Computed values

crystal  symmetry  functional  electron density-of-states effective mass [m_e]  electron effective density of states (Nc) at 300 K [cm⁻³]  CB1–CB2 separation [eV]  effective mass (holes) [m_e]  density of states effective mass of holes [m_e]  valence band effective density of states Nv at 300 K [cm⁻³]
MoSe4Cl  #2  r2SCAN+rVV10  1.3  3.6e+19  0.34  1.5  1.5  4.8e+19
Hg2Rb3Br5Cl2  #139  r2SCAN+rVV10  0.47  8e+18  1.73  0.66  1.8  6.2e+19